Computed values

| Crystal | Space group | Case | Method | Result |
|---|---|---|---|---|
| Al3P2As | P-4m2 | - | AM05 | calculated minimum vertical band gap 1.415 eV |
| intermetallic LiRuSn4 | I4/mcm | Mössbauer hyperfine parameters of 99Ru | DFT (r2SCAN) | isomer shift (IS) at the Ru site relative to Ru metal -0.60 mm/s; e²qQ for Ru 0.14 mm/s; zz component of the Ru electric-field-gradient tensor in its principal axis system 1.81 ×10²¹ V/m²; η of the EFG at Ru 0.00 |
| intermetallic Ni4Pd3Pt2 | C2/m | - | DFT (r2SCAN) | volume dependence of the magnetic moment, ∂ln m/∂ln V 0.53; B 192 GPa |
| La5NiPb3 | P63/mcm | - | DFT (r2SCAN) | ρλ along the worst axis 65.1 ×10⁻¹⁶ Ω m²; spin polarization of the current 44 % |
| chalcopyrite CuAlS2 | - | - | Boltzmann equation in r2SCAN | Wigner coherence term as a fraction of the total lattice thermal conductivity at room temperature (r2SCAN, Boltzmann transport) 1.81 %; κL anisotropy (max/min) at room temperature from the r²SCAN phonon BTE 1.03; κ_lat along the lowest-conductivity axis (T = 300 K, BTE, r²SCAN) 6.90 W/mK; average phonon broadening relative to mode frequency at room temperature from the BTE with the r2SCAN functional 2.39 %; mean phonon thermal conductivity at room temperature calculated with the r2SCAN functional 7.05 W/mK |
| strontium rhodium indium nitride (Sr2RhInN) | P4/mmm | - | DFT (r2SCAN) | atomic volume 23.3 Å³ per atom |
| intermetallic Sc3MgIn2 | C2/m | - | DFT (r2SCAN) | mean Bader effective charge QB of Sc 1.23 e; mean Bader effective charge QB of Mg 0.84 e; mean Bader effective charge QB of In -2.27 e |
| barium lanthanum indium selenide (Ba2LaInSe5) | Cmc2_1 | - | r2SCAN+rVV10 | closest In–Se contact distance 2.53 Å; closest La–Se contact distance 2.90 Å; closest Ba–Se contact distance 3.28 Å |
| rhombohedral BaSiF6(11-20) on cubic MnO(100) | - | - | r2SCAN+rVV10 | work of separation (WoS) 0.39 J m-2; shortest interfacial contact distance 2.34 Å; interface dipole 0.00 eV |
| yttrium indium sulfide (YInS2) | R3m | - | r2SCAN+rVV10 | mean Bader effective charge QB of Y 2.01 e; mean Bader effective charge QB of In 0.68 e; mean Bader effective charge QB of S -1.34 e |
| C14H12O8S4 | P-1 | -1% uniaxial strain along [001] | DD-r2SCANH | calculated Eg 2.79 eV |
| intermetallic V3Li | Cmmm | - | DFT (r2SCAN) | ΔHf 0.19 eV atom⁻¹ |
| CaNiSnO(PO4)2 | Pnma | - | r2SCAN+U | atomic volume 12.6 Å³ per atom |
| Ga12TeS11 | P1 | - | HSE06+D3 | calculated Eg 1.94 eV |
| gallium aluminum phosphide (GaAl4P5) | Imm2 | P-on-Al antisite defect (P_{Al}), site 4d at 0 0.4 0 | hybrid DFT (HSE06) | (+2/+1) CTL above the VBM 1.34 eV; (+2/+1) CTL below the CBM 0.94 eV; (+1/0) CTL above the VBM 1.46 eV; (+1/0) CTL below the CBM 0.81 eV |
| Sr2PdPtO6 | R-3 | - | r2SCAN shifted to the HSE06 gap | calculated E_onset − Eg 0.03 eV; direct absorption onset at α = 10 μm⁻¹ 1.53 eV; direct absorption coefficient at 589 nm 60 per μm; theoretical maximum power conversion efficiency of a 0.5 μm thick solar cell from direct absorption 32.0 % |